Computed values

* CrN2 (P63/mmc): r2SCANh volume of the conventional unit cell 45.96 Å³, number of atoms in the cell 6
* Ga2Se2S (Cc): r2SCAN conventional cell volume 488.2 Å³, number of formula units Z 4